Calculated properties

Compound & Symmetry & System & Functional & Result \\
\hline
Ti6MoFe & I4/mmm & +1.5% uniaxial strain along [001] & LDA & calculated band gap 0.00 eV \\
C8H13CuN5O7 & P-1, #2 & - & r2SCAN+rVV10 & shortest Cu–O bond length 1.92 Å \\